Calculated properties

Ir2W in Pnma, #62 was studied in DFT-r2SCAN, where its conventional cell volume (Z = 4) equals 175.6 Å³. Te3Tl5 in I4/mcm, #140 was studied in r2SCAN+rVV10, where its conventional cell volume (Z = 4) equals 1015 Å³ and its volume per atom equals 31.71 Å³. Within MACE-MPA-0 (machine-learned potential), Mg2Te5Zn3 in I-4m2, #119 is found to have a conventional cell volume of 634.7 Å³, a number of atoms in the cell of 20 and a volume per atom of 31.73 Å³. ZrNbF6 in Fm-3m was studied in DFT-PBE, where its conventional cell volume equals 582.1 Å³ and its number of formula units Z equals 4. Within DFT-r2SCAN, RuCrP2 in Pmc21 is found to have a conventional cell volume (Z = 2) of 101.0 Å³ and a volume per atom of 12.63 Å³. Within LAK, AlGaIn2Sb4 in P3m1, #156 (remark: doubtful: the cell isn't fully relaxed) is found to have a conventional cell volume of 273.0 Å³, a number of formula units Z of 1 and a volume per atom of 34.12 Å³. Al6Fe in Cmcm, #63 was studied in DFT-PBEsol, where its conventional cell volume equals 413.0 Å³, its number of formula units Z equals 4 and its volume per atom equals 14.75 Å³. Within r2SCAN+rVV10, InSe in I4/mmm, #139 is found to have a conventional cell volume of 196.9 Å³ and a number of atoms in the cell of 8. Within DFT-HSE06, Ga4AsSb3 in R3m is found to have a conventional cell volume (hexagonal axes) of 658.4 Å³ and a number of formula units Z of 3. Within AM05, CrF2 in P21/c is found to have a conventional cell volume (6 atoms) of 80.52 Å³. Within DFT-r2SCAN, BaPtGe in P213 is found to have a conventional cell volume (Z = 4) of 313.3 Å³ and a volume per atom of 26.11 Å³. Within DFT-r2SCAN, AlInO4Zn in R3m, #160 is found to have a conventional cell volume (hexagonal axes, Z = 3) of 234.8 Å³ and a volume per atom of 11.18 Å³. Within DFT-r2SCAN, ZrNbSi2 in Pmc21 is found to have a conventional cell volume (Z = 2) of 131.5 Å³. Within DFT-PBE, AlLiP4Sn2 in I-4, #82 is found to have a conventional cell volume (Z = 2) of 375.6 Å³ and a volume per atom of 23.48 Å³. SbGa2Al3As6 in P3m1 was studied in r2SCAN+SOC, where its conventional cell volume (12 atoms) equals 294.1 Å³. In3Rh4Sc in I4/mmm, #139 was studied in DFT-r2SCAN, where its conventional cell volume equals 262.6 Å³ and its number of formula units Z equals 2.